HSE06 + spin-orbit coupling gives electrons in BaSnTeO6 (P-31c) a thermopower at 300 K for a doping level of 1e+18 cm⁻³ of -388 μV K⁻¹, a thermopower at 300 K for a doping level of 1e+19 cm⁻³ of -199 μV K⁻¹ and a thermopower at 300 K for a doping level of 1e+20 cm⁻³ of -66 μV K⁻¹.